revPBE predicts that BaSn2S5 (Pccn) has a unit-cell volume of 900.2 Å³, a number of atoms in the cell of 32 and a volume per atom of 28.13 Å³.

r2SCAN gives Cu2CdTiSe4 (No. 25) a unit-cell volume (8 atoms) of 187.7 Å³.

r²SCAN+U gives LiFe(PO4)(OH) (P-1) a unit-cell volume of 175.3 Å³ and a number of atoms in the cell of 18.

LDA predicts that PdCo2NiGe4 (No. 6) has a unit-cell volume of 106.6 Å³ and a number of atoms in the cell of 8.

r²SCAN+rVV10 gives HfTiSe4 (No. 10) a unit-cell volume of 142.0 Å³ and a number of formula units Z of 1.

r2SCAN predicts that SrVTeO6 (No. 163) has a unit-cell volume of 247.1 Å³ and a number of formula units Z of 2.

PBE gives Zr3GeSi2N8 (No. 6) a unit-cell volume of 199.0 Å³ and a number of formula units Z of 1.

r2SCAN gives Sr3H4(BH4)2 (No. 12) a unit-cell volume of 379.4 Å³ and a number of formula units Z of 2.